Compound & Space group & Case & experiment & Functional & Remark & Result \\
\hline
amorphous Al-Ti-La-O (cation ratio Al:Ti:La = 73:22:5) & - & - & - & r2SCAN+rVV10 & a learned potential made the glass & gravimetric density 3.512 g/cm3; elastic modulus (E) 128.867 GPa; average cation CN 4.926; mean bond length ⟨d⟩ 1.893 Å; formation energy per atom -3.265 eV/atom \\
orthorhombic Cu2 O3 Zn2 & Amm2 & no spin & - & r2SCAN+U & - & volumetric mass density 5.85 g/cm3 \\
monoclinic Bi & C2/m & - & Bi (A7, R-3m): density = 9.79 g/cm³ (298 K); Bi (R-3m): cohesive energy = 2.17 eV per atom (heat of sublimation) & r2SCAN+rVV10 & - & volumetric mass density 10.45 g/cm3; ΔE vs. competing phases 67 meV/atom; cohesive energy 2.46 eV/atom; electronic DOS g(E$_F$) 0.51 per eV per atom \\
monoclinic Mo2 O7 Sn1 & P2/c & - & - & r2SCAN+rVV10 & - & volumetric mass density 5.43 g/cm3; ΔE vs. competing phases 102 meV/atom; cohesive energy 5.52 eV/atom \\